Formula  Space group  Method  Magnetic moment [μB/formula unit]
orthorhombic scandium molybdenum boride ScMo3B4  Amm2  r²SCAN  0.00